DFT results

Crystal	Symmetry	Method	Result
Rh2LaP2	No. 129	r²SCAN	cell volume V (Z = 2) 169.6 Å³; volume per atom 16.96 Å³
BAl2Sb2As	No. 156	GGA-PBEsol	volume of the conventional unit cell 143.7 Å³; number of formula units Z 1
Cu2La3Si3	No. 63	r²SCAN	volume of the unit cell (Z = 4) 721.9 Å³
SrLiP	No. 194	r²SCAN	unit-cell volume 133.3 Å³; number of formula units Z 2; volume per atom 22.21 Å³
W3MoS8	Imm2	rev-vdW-DF2	volume of the unit cell 430.8 Å³; number of formula units Z 2
Janus SnSSe	P3m1	PBE+D3(BJ)	unit-cell volume (Z = 1) 72.13 Å³; volume per atom 24.04 Å³
AlZr3C2 MAX phase	-	GGA-PBEsol	unit cell volume (12 atoms) 187.6 Å³
RuSnBa2O6	No. 12	GGA-PBE	cell volume V 287.0 Å³; number of formula units Z 2
orthorhombic calcium metagermanate perovskite	-	B3LYP	cell volume (20 atoms) 212.2 Å³
alpha-aluminum	-	GGA-PBE	volume of the conventional unit cell 65.89 Å³; number of atoms in the cell 4
Al2BeGeAs4	No. 121	r²SCAN	volume of the conventional unit cell (Z = 2) 342.4 Å³
Fe2MoO6	P42/mmc	GGA-PBE	volume of the conventional unit cell 603.7 Å³; number of formula units Z 2
Al3In3SeSTe4	No. 8	rev-vdW-DF2	unit-cell volume 759.5 Å³; number of formula units Z 2
NbTi4N5	No. 139	MACE-MPA-0 (machine-learned potential)	cell volume 196.9 Å³; number of atoms in the cell 20
CrCuAs2S6	No. 15	r²SCAN+rVV10	unit cell volume 805.2 Å³; number of atoms in the cell 40
GeTe3	No. 166	vdW-DF3-opt2	cell volume (hexagonal axes) 691.2 Å³; number of atoms in the cell 24